Calculated properties

Calculations on the (111) surface of Ta2NbB2 (Cmmm) with DFT (r2SCAN) yield an E_surf of 3.58 J/m². Calculations on Cu₂Al₅ (R3̄m) (ε_biax = +1.6% in the (0001) plane) with SevenNet-l3i5 (machine-learned potential) yield an atomic volume of 14.9 Å3/atom. With hybrid DFT (HSE06), we obtain for Ti₅Si (Cmmm) (remark: without LO-TO splitting) a highest phonon wavenumber at q = 0 (without LO–TO splitting) of 337 cm-1. With r²SCAN+rVV10, we obtain for CsCeNiS₃ (Cmcm) an enthalpy of formation of -1.58 eV atom⁻¹. Calculations on KCd(NO₂)₃ (R3) with DFT (r2SCAN) yield an n-type DOS effective mass of 30 mₑ, an effective density of states in the conduction band at 300 K of 4.2e+21 per cm³, a gap to the next-higher conduction band of 0.01 eV, a hole effective mass of 1.8 mₑ, a valence band DOS mass of 8.3 mₑ and an effective density of states in the valence band at 300 K of 6e+20 per cm³. With DFT-PBEsol, we obtain for Zr8Co4SnSb3 (Cm) an enthalpy of formation of -0.57 eV atom⁻¹. Calculations on Tl2HgCl2 (Cmcm) with r²SCAN+rVV10 yield a me* along c of 0.13 mₑ, an electron effective mass along [010] of 0.71 mₑ and an a-axis electron effective mass of 0.78 mₑ. With DFT (r2SCAN), we obtain for DyPtGa (Pnma) a superconducting gap Δ neglecting 4f magnetic moments of 0.13 meV, a London penetration depth λL without 4f magnetic moments of 58 nm, a superconducting coherence length without 4f magnetic moments of 520 nm, a phonon-enhanced Sommerfeld coefficient of 5.4 mJ/(K² mol of formula units), a density of states at the Fermi level for both spins of 0.50 per eV per atom and a plasma frequency of 4.2 eV. Calculations on CaIrCuSi2 (I-4m2) with hybrid DFT (HSE06) yield an atomic volume of 16.5 Å3/atom. With r²SCAN+rVV10, we obtain for RuO₂(110)/PdSe₂ monolayer an ideal work of separation (unrelaxed) of 0.637 J/m², an interlayer distance of 1.92 Å, a contact work function of 5.52 eV and a vacuum level (VL) shift due to the added sheet of -0.428 eV. With DFT (r2SCAN), we obtain for Y2ScAg2 (P4/mbm) a ρλ along the worst axis of 24.7 ×10⁻¹⁶ Ω m² and a spin polarization of the current of -7 %. With hybrid DFT (HSE06), we obtain for C16H12Mn3N2O16 (P-1) a calculated minimum direct band gap of 2.67 eV. Calculations on SrNiIO6 (C2) with DFT (r2SCAN) yield an average on-site plus induced spin moment μs per Ni of 1 Bohr magnetons. With r²SCAN with HSE06 band edges, we obtain for zinc on the magnesium site in α-magnesium sulphate a charge-state transition level (0/−) referenced to the VBM of 7.04 eV, a charge-state transition level (0/−) under the CBM of 0.74 eV, a charge-state transition level (−/2−) referenced to the VBM of 7.13 eV and a charge-state transition level (−/2−) under the CBM of 0.66 eV. With r²SCAN+rVV10, we obtain for I4mm Pb2ZrTiO6(100) [perovskite (110)] on Fd-3m Si(100) a shortest interatomic distance across the interface of 1.66 Å. Calculations on C10H12CdN10O4S2 (P21/c) with r²SCAN+rVV10 yield a bulk modulus B0 of 18 GPa. With r²SCAN+rVV10, we obtain for Tl3CaPu2Te6 (C2/m) an average QTAIM charge of Tl of 0.49 e, an average QTAIM charge of Ca of 1.46 e, an average QTAIM charge of Pu of 1.60 e and an average QTAIM charge of Te of -1.02 e. With LC-ωPBE, we obtain for Y₂Se₃ (yttrium sesquiselenide) (P3̄m1) a calculated smallest valence-to-conduction band gap at the same k-point of 6.736 eV. With DFT (r2SCAN), we obtain for TiCoP (Pnma) an EFG tensor eigenvalue Vzz for Ti of -2.26 ×10²¹ V/m², a Ti-site field-gradient asymmetry parameter of 0.03, a Ti NQCC (absolute value) of 13.5 MHz, a highest nuclear quadrupole resonance frequency of titanium of 2.89 MHz, an EFG tensor eigenvalue Vzz for Co of 1.43 ×10²¹ V/m² and a Co-site field-gradient asymmetry parameter of 0.71. With DFT (r2SCAN), we obtain for Ti₂Rh₃Ga (P3̄m1) a Ti-3d N(EF) per eV per Ti atom of 1.15, a Rh-4d N(EF) per eV per Rh atom of 0.75, a Ga-4s N(EF) per eV per Ga atom of 0.027 and a Ga-4p N(EF) per eV per Ga atom of 0.28. Calculations on AlSiS₃ (P3̄1m) (cell parameters taken from InSiS₃) with rVV10 (remark: without LO-TO splitting) yield a highest phonon wavenumber at q = 0 (without LO–TO splitting) of 581 cm-1. With r²SCAN+rVV10, we obtain for C5H12ClNO2 (P21) a hole effective mass along [010] of 3.5 mₑ and a valence-band hole effective mass at an angle of 9° to the reciprocal axis a* of 24 mₑ. With DFT (r2SCAN), we obtain for Ca₄RuO₆ (R3̄c) (evaluated at temperature T = 600 K) a κL,a of 2.3 W/m·K, a phonon thermal conductivity along b of 2.3 W/m·K and a κL,c of 3.8 W/m·K. With DFT (r2SCAN), we obtain for C11b Ti₂Pd a Ti RMS displacement per axis at 0 K of 0.042 Å and a Pd RMS displacement per axis at 0 K of 0.040 Å. Calculations on ZrPt₄ (Imma) with DFT (r2SCAN) yield a plasma energy ħω_p of 3.56 eV, a vF,rms of 3.78 ×10⁵ m/s, a λ × ρ0 of 16.0 ×10⁻¹⁶ Ω m², a lowest plasma frequency ωp of 2.70 eV, a maximum plasma frequency of 3.96 eV and a best-axis ρλ of 13.1 ×10⁻¹⁶ Ω m². With r²SCAN+U+rVV10, we obtain for Cs₂CuCl₄ (cesium tetrachlorocuprate(II)) (Pnma) an E_above_hull of 11 meV per atom and a density of 3.54 g/cc. Calculations on a germanium monovacancy in Al₄GeO₈ (C2/m) with r²SCAN with HSE06 band edges (remark: further charges may be stable) yield a charge-state transition level (3−/4−) referenced to the VBM of 4.46 eV and a charge-state transition level (3−/4−) under the CBM of 1.48 eV. With r²SCAN+rVV10 with HSE06 band edges, we obtain for nitrogen on the selenium site in chalcopyrite silver gallium diselenide (in the growth environment that most promotes this defect) (remark: further charges may be stable) a formation energy with the Fermi level at midgap of 2.41 eV. Calculations on Mg6CrVO8 (P4/mmm) with r²SCAN+U yield an elastic constant C11 of 298 GPa, an elastic constant C12 of 90.2 GPa, an elastic constant C13 of 115 GPa, an elastic constant C33 of 307 GPa, an elastic constant C44 of 128 GPa and an elastic constant C66 of 122 GPa. Calculations on AlNiF6 (R-3) (on the lattice of CrNiF6) with DFT (LDA) yield a density of electronic states g(E) within roughly 0.2 eV on either side of the Fermi level of 0.656 states/eV per atom, a spin polarisation in the vicinity of the Fermi level of 92.53 % and a maximum local spin moment of 0.747 Bohr magnetons. Calculations on hole self-trapping in BiInS₃ (Pnma) with r²SCAN+rVV10 yield a polaron binding energy of 0.04 eV, a level position above the VBM of 0.47 eV, a lattice deformation energy of 0.43 eV and a barrier height for site-to-site hopping of 0.04 eV. With r²SCAN+D3(BJ), we obtain for InSe (indium monoselenide) (Cm) a unit cell dimension a of 6.969 Å, a cell parameter along the b axis of 4.023 Å, a lattice constant c of 8.745 Å, a density of 5.445 g/cc, an average nearest-neighbor distance ⟨dNN⟩ of 2.644 Å and a mean nearest-neighbour (NN) distance of selenium for a coordination number of 3 of 2.644 Å. When InSe (rhombohedral, R3m) is measured, the density is 5.53 g/cm³.